[DFT-r2SCAN] Hf3AuGa (Pmn21): theoretical band gap = 0.00 eV
[r2SCAN+U] CuV2(P2O7)2 (#14): hole mass (at 9° from the normal to the ab plane) = 3.9 m_e, hole mass (along b) = 4.3 m_e, hole mass (at 9° from a) = 22 m_e